DFT results

crystal & space group & system & functional & ρ × λ parallel to the c axis [10⁻¹⁶ Ω m²] \\
\hline
AlB2-type zirconium boride & - & - & GGA-PBEsol & 25.05 \\
TiCoCu2 & P4mm & - & r²SCAN & 52.03 \\
hexagonal beryllium (Be) & P6$_3$/mmc & - & r²SCAN & 25.10 \\
tetragonal ditungsten nitride (W$_2$N) & I4$_1$/amd & fixed Ti$_2$N cell & GGA-PBEsol & 6.618 \\
tetragonal Ti$_2$NbCN$_2$ & I4/mmm & fixed Ti$_2$VCN$_2$ cell & GGA-PBEsol & 19.87 \\